Simulation summary

Q: What does r2SCAN meta-GGA give for Zn11GaSn [C2/m, No. 12]?
A: The interband ε2 (3 eV) is 7.2 and the interband ε2 (5 eV) is 1.5.

Q: What does r2SCAN meta-GGA give for La4AuGaN [Cmcm, No. 63]?
A: The interband ε2 (0.5 eV) is 32, the interband ε2 (0.75 eV) is 28, the interband ε2 (1 eV) is 25, the interband ε2 (1.25 eV) is 28, the interband ε2 (1.5 eV) is 23 and the interband ε2 (2 eV) is 16.

Task: estimate the r2SCAN+rVV10 result for In15Bi4Sb [P4/mmm].
Answer: interband ε2 (0.5 eV) 141, interband ε2 (0.75 eV) 97, interband ε2 (1 eV) 65, interband ε2 (1.25 eV) 47, interband ε2 (1.5 eV) 35 and interband ε2 (2 eV) 19

Q: What does r2SCAN+rVV10 give for AgCr2Te4 [Fd-3m, No. 227]?
A: The interband ε2 (0.5 eV) is 19, the interband ε2 (0.75 eV) is 14, the interband ε2 (1 eV) is 20, the interband ε2 (1.25 eV) is 6.4, the interband ε2 (1.5 eV) is 6.1 and the interband ε2 (2 eV) is 7.8.

Task: estimate the r2SCAN meta-GGA result for W2CoPt [I4/mmm, No. 139].
Answer: interband ε2 (0.5 eV) 83, interband ε2 (0.75 eV) 73, interband ε2 (1 eV) 43, interband ε2 (1.25 eV) 38, interband ε2 (1.5 eV) 45 and interband ε2 (2 eV) 27

Q: What does r2SCAN meta-GGA give for SrCoNi2 [R-3m]?
A: The interband ε2 (3 eV) is 11 and the interband ε2 (5 eV) is 4.1.

Q: What does r2SCAN meta-GGA give for SrMg9Zn3 [C2/m]?
A: The interband ε2 (0.5 eV) is 140, the interband ε2 (0.75 eV) is 76, the interband ε2 (1 eV) is 57, the interband ε2 (1.25 eV) is 45, the interband ε2 (1.5 eV) is 32 and the interband ε2 (2 eV) is 17.

Task: estimate the r2SCAN meta-GGA result for L12 yttrium trialuminide.
Answer: interband ε2 (3 eV) 20 and interband ε2 (5 eV) 9.0